Simulation summary

Crystal & Symmetry & Theory & Remark & Result \\
\hline
Cs2CeTm2S6 & C2/m & r²SCAN+rVV10 & 4f levels left out & energy above hull 14 meV/atom; density 4.64 g/cm³ \\
Rh$_{2}$Ge on AlN(0001) & - & r2SCAN & - & interface energy 2.15 J/m² \\
β-PrZnPO & R$\bar{3}$m & r2SCAN & - & elastic constant (C11) 190 GPa; elastic constant (C12) 73.8 GPa; elastic constant (C13) 55.0 GPa; elastic constant (C33) 178 GPa; elastic constant (C44) 48.4 GPa; elastic constant (C14) -0.1 GPa \\
Ni7Sn & P-6m2 & r²SCAN+rVV10 & - & net moment 0.45 μB per atom \\